DFT results

| formula | symmetry | case | theory | lowest Γ-point phonon frequency excluding acoustic modes (imaginary reported as negative) [cm-1] |
|---|---|---|---|---|
| FeGa2Si | P63/mmc | -2.4% biaxial strain in the (0001) plane | DFT (PBEsol) | 106.8 |
| Sn$_{4}$S$_{3}$SeTe$_{4}$ | #156 | - | r2SCAN+rVV10 | 14.84 |
| ordered Sc$_{0.5}$Ga$_{0.5}$N | #156 | -4.5% [1$\bar{1}$00] uniaxial strain, lateral dimensions fixed | DFT (PBEsol) | 133.4 |
| cubic Laves phase TaCr$_{2}$ | - | +1% [111] uniaxial strain | DFT (PBEsol) | 150.5 |